Calculated properties

* Sr₃PtAl₃Sn₂ (space group No. 189): MACE-MPA-0 (machine-learned potential) volume of the unit cell (9 atoms) 231.4 Å³
* NbZrN₂ (space group No. 187): LDA volume of the unit cell 43.41 Å³, number of atoms in the cell 4, volume per atom 10.85 Å³
* InGaAsBi (space group I212121): r2SCAN volume of the unit cell 480.7 Å³, number of formula units Z 4
* lutetium (Lu) (space group No. 194): revPBE volume of the unit cell 60.14 Å³, number of atoms in the cell 2
* rubidium hexafluorotantalate (RbTaF₆) (space group No. 225): PBEsol+D3(BJ)-ATM volume of the unit cell (32 atoms) 813.3 Å³
* Ca9Te2Se (space group C2/m): BEEF-vdW volume of the unit cell (Z = 2) 949.9 Å³, volume per atom 39.58 Å³
* TiNb5N6 (space group R32): r2SCAN volume of the unit cell (hexagonal axes, Z = 3) 383.8 Å³
* V₂Ta₄C₃N₃ (space group No. 156): PET-OMat-S (machine-learned potential) volume of the unit cell 125.9 Å³, number of formula units Z 1